| crystal | symmetry | functional | r2SCAN-calculated heat capacity Cp at 300 K [J/(mol K)] |
|---|---|---|---|
| tetragonal Hf₂Rh₅PtB | #107 | r²SCAN, quasi-harmonic to first order, at constant pressure, with the electrons' part, if any | 209.7 |
| cubic Mg₂MoO₄ | #227 | r²SCAN, quasi-harmonic to first order, at constant pressure, with the electrons' part, if any | 133.7 |
| orthorhombic MnAl₂Ge | #63 | r²SCAN, quasi-harmonic to first order, at constant pressure, with the electrons' part, if any | 92.8 |
| orthorhombic ZnAlPS | #25 | r²SCAN+rVV10, quasi-harmonic to first order, at constant pressure, with the electrons' part, if any | 86.4 |
| tetragonal CsN₃ | - | r²SCAN, quasi-harmonic to first order, at constant pressure, with the electrons' part, if any | 78.0 |
| tetragonal FeCuAl | #129 | r²SCAN, quasi-harmonic to first order, at constant pressure, with the electrons' part, if any | 70.5 |
| tetragonal CaScPd₂ | #123 | r²SCAN, quasi-harmonic to first order, at constant pressure, with the electrons' part, if any | 100.0 |
| hexagonal Hf₃Nb₂Ga₃ | #193 | r²SCAN, quasi-harmonic to first order, at constant pressure, with the electrons' part, if any | 193.6 |